Formula, Symmetry, Method, Unit-cell volume [Å³], Number of formula units Z
InLa4Te3, I4/mmm, r2SCAN+rVV10, 546.9, 2